DFT results

r2SCAN gives β-PbO (space group Pbcm) (temperature: 300, carriers: electrons, doping: 19) an electron POP scattering rate at room temperature (undoped crystal) of 54.1 per ps, an electron deformation potential of 1.1 eV and an ε∞ (AMSET input) of 6.2.